Task: estimate the r²SCAN result for Li$_{4}$Sr$_{4}$As$_{3}$P (Pm, No. 6) (at p = 3 GPa).
Answer: V/N 21 Å^3/atom